{"compound": "Zn2Sb2O7", "space_group": "C2/m", "method": "DFT (r2SCAN)", "hole mass (harmonic mean over directions) [m_e]": 2.725}
{"compound": "C4H6", "space_group": "C2/m, No. 12", "method": "PBEsol+D3(BJ)", "remark": "doubtful", "hole mass (harmonic mean over directions) [m_e]": 1.329}
{"compound": "La6BiAsO12", "space_group": "R-3, No. 148", "method": "DFT-PBEsol", "remark": "doubtful", "hole mass (harmonic mean over directions) [m_e]": 4.420}
{"compound": "C14H8Se2", "space_group": "P21/c, No. 14", "system": "+2% (100) biaxial strain, out-of-plane dimension fixed", "method": "DFT (LDA)", "hole mass (harmonic mean over directions) [m_e]": 3.328}
{"compound": "C10H10O4Te2", "space_group": "P-1, No. 2", "method": "rVV10", "hole mass (harmonic mean over directions) [m_e]": 1.144, "shear modulus (Hill average) [GPa]": 6.52, "Young's modulus (Hill average) [GPa]": 17.46, "Poisson's ratio (Hill average)": 0.339}
{"compound": "InSiTe3", "system": "freestanding sheet, both in-plane lattice constants changed by -1.5%", "method": "DFT (r2SCAN)", "hole mass (harmonic mean over directions) [m_e]": 0.325, "energy relative to the unstrained cell [meV/atom]": 4.753, "mean in-plane stress, positive in tension [N/m]": -1.188}
{"compound": "Mg2Cd3SeTe4", "space_group": "R3m, No. 160", "method": "BLYP", "hole mass (harmonic mean over directions) [m_e]": 0.263}
{"compound": "K2CaSnO4", "space_group": "P2/m, No. 10", "method": "DFT (r2SCAN)", "remark": "doubtful", "hole mass (harmonic mean over directions) [m_e]": 1.377}